Q: What does r²SCAN give for TmNb3MoS8 [P63/mmc]?
A: The K0 is 82 GPa.

Task: estimate the PBEsol result for CdSbP [C2].
Answer: mean atomic volume 25.7 Å3/atom

Q: What does r²SCAN+U give for Ni2FeSbO6 [R3]?
A: The shear modulus G is 85 GPa and the elastic modulus (E) is 222 GPa.

Q: What does r²SCAN give for Zr2CoAl3 [P63/mmc]?
A: The mean Bader atomic volume of zirconium is 16.3 Å3, the mean Bader atomic volume of cobalt is 21.4 Å3 and the mean Bader atomic volume of aluminum is 15.2 Å3.

Q: What does r²SCAN give for Ba2Pd2Al [Fdd2]?
A: The L* (CIELAB colour) is 75, the a* value is 4, the CIELAB b* is 6 and the chroma C* is 7.

Task: estimate the r²SCAN result for a dilute Mo impurity in IrPdB [Fdd2] (remark: it replaces Pd).
Answer: dissolution energy at saturation 0.96 eV, ΔV 0.8 Å³ per solute atom and impurity magnetic moment 0.8 μB

Q: What does r²SCAN+rVV10 with HSE06 band edges give for hexagonal Ti3SiC2 (0001) on 6H SiC (0001)B (remark: this method failed a lab check: a barrier's change between two metals on one substrate)?
A: The Schottky barrier Φn is 0.518 eV and the Schottky barrier Φp is 2.40 eV.

Q: What does r²SCAN+SOC give for ordered BaTe0.5Se0.5 [R-3m]?
A: The Sa (undoped, 900 K) is -434 μV/K and the thermopower S (undoped, c direction, 900 K) is -591 μV/K.

Q: What does r²SCAN give for GdAu2 [I4/mmm]?
A: The K0 is 102 GPa.

Q: What does r²SCAN+SOC give for hole-type charge carriers in V2WO8 [Cm]?
A: The thermopower at 600 K for a doping level of 1e+18 cm⁻³ is 747 μV/K, the thermopower at 600 K for a doping level of 1e+19 cm⁻³ is 549 μV/K, the thermopower at 600 K for a doping level of 1e+20 cm⁻³ is 352 μV/K and the thermopower at 600 K for a doping level of 1e+21 cm⁻³ is 170 μV/K.

Q: What does HSE06 with spin-orbit coupling where it matters, averaged at 300 K, over all directions give for ZnO [F-43m]?
A: The average effective mass of holes with the HSE06 hybrid functional is 1.58 m_e.
Experimentally, ZnO (P63mc) has a hole mass of 0.59 m_e (overall value).

Q: What does r²SCAN+rVV10 with HSE06 band edges give for interstitial H in K4BeP2 [R-3m] (remark: further charges may be stable)?
A: The transition level ε(-1/+1) measured from the VBM is 1.08 eV and the transition level ε(-1/+1) measured down from the CBM is 0.81 eV.

Task: estimate the rev-vdW-DF2 result for Fe7NiN2 [I4/mmm] (remark: doubtful: it includes the strain energy of another functional's geometry).
Answer: formation energy per atom -0.08 eV per atom

Task: estimate the r²SCAN result for TiMoIr6 [P4/mmm].
Answer: 400–700 nm absorption cross section per volume of a sphere in water in the small-particle limit 6.0 μm²/μm³ and 700–1350 nm absorption cross section per volume of a sphere in water in the small-particle limit 2.3 μm²/μm³

Q: What does PET-OMat-S (machine-learned potential) give for SrMoF6 [P312] ((11-20) biaxial strain, ε = +1.6%)?
A: The frequency of the lowest Γ-point optical mode (negative values denote imaginary frequencies) is 51.01 cm⁻¹.

Q: What does r²SCAN give for Sm2AlGe3 [Pnma]?
A: The density of states at the Fermi level is 0.40 per eV per atom.

Q: What does r²SCAN give for the (110) surface of Fe5Ge2B [I4/mcm]?
A: The surface energy γ is 1.34 J m⁻².

Q: What does r²SCAN give for Li2MnH5 [Pmn21]?
A: The closest Mn–H contact distance is 1.58 Å and the closest Li–H contact distance is 1.96 Å.

Task: estimate the r²SCAN with HSE06 band edges result for the sulfur vacancy in Cu2BeSiS4 [I-42m].
Answer: emission linewidth at 300 K for hole capture by the -1 charge state 0.45 eV

Task: estimate the r²SCAN result for ordered In1.5Ga0.5O3 [Ia-3].
Answer: electron Fröhlich parameter αe 0.924, stabilisation energy of the electron polaron 66 meV, electron polaron mass 0.25 m_e and average LO phonon energy 71 meV

Q: What does r²SCAN+rVV10 give for C26H29HgNO3 [P1]?
A: The formation energy per atom is -0.09 eV per atom.

Task: estimate the r²SCAN+rVV10 shifted to the HSE06 gap result for RbNaAgAs [P21/m].
Answer: calculated absorption onset relative to the band gap 0.38 eV, lowest photon energy with direct absorption coefficient α_dir ≥ 10 μm⁻¹ 1.81 eV, direct contribution to the absorption coefficient at 589 nm 11 per μm and photovoltaic efficiency limit of a 0.5 μm film from direct optical transitions 20.6 %

Q: What does r²SCAN give for AuInSn [P-1]?
A: The width of the photon-energy range with hyperbolic dispersion is 0.00 eV and the average interband contribution to Im(ε) in the 800–2500 nm range is 56.

Q: What does HSE06 give for the (100) surface of CaTaO2N (calcium tantalum oxynitride) [Pmc21] (CaO termination above O, from the bulk band edges)?
A: The surface electron affinity is 0.85 eV.